Calculated properties

| formula | space group | system | functional | remark | net magnetic moment μ [μB/atom] |
|---|---|---|---|---|---|
| HfMnGe | #189 | - | HSE | - | 1.00 |
| Y18Cu6SnSi5S42 | #146 | - | r²SCANh | - | 0.00 |
| MnHgCl2 | #12 | under biaxial strain of +1.6% in the (010) plane | GGA-PBEsol | - | 0.00 |
| Zr2Rh3Si4 | #64 | - | r²SCAN | - | 0.00 |
| Pr3Os | Pnma | - | r²SCAN | 4f moments left out | 0.00 |
| Sr4Mn3O8Cl2 | I4/mmm | - | r²SCAN+U | - | 0.00 |
| TiTaSbO6 | #2 | - | r²SCAN | - | 0.00 |
| K2Sc2US6 | #12 | - | r²SCAN+rVV10 | - | 0.00 |
| MnCu4ZnInGa | #123 | - | LDA | - | 0.39 |
| Y2FeC2 | #12 | - | r²SCAN+rVV10 | - | 0.00 |
| GdIn2O4 | #164 | - | r²SCAN | the magnetic order is undecided | 0.00 |
| Ta4InSnB4 | #187 | - | r²SCAN | - | 0.00 |